alpha-nickel sulphide in P6<sub>3</sub>/mmc
functional: PBE
density of states within about 0.2 eV of the Fermi level: 0.669 states/eV per atom
mean Fermi velocity: 3.553 10⁵ m/s